Simulation summary

## amorphous As38S62 (at.%)
r2SCAN with HSE06's shift results
remark: a learned potential made the glass
index of refraction at 1550 nm: 2.426